| Crystal | Symmetry | Functional | States at the Fermi level per eV per atom of its element (Ru 4d) | States at the Fermi level per eV per atom of its element (Se 4p) |
|---|---|---|---|---|
| RuSe | P4/nmm | r2SCAN+rVV10 | 0.61 | 0.13 |